First-principles data

orthorhombic Sr$_{4}$Mn$_{3}$O$_{10}$ [Cmce, no. 64]; r2SCAN+U; free path beyond which half of the heat is carried at 300 K by the Boltzmann equation in r2SCAN+U: 7.7 nm; share of the heat-carrying phonons' scattering that is by four-phonon collisions at 300 K by the Boltzmann equation in r2SCAN+U: 14.4 %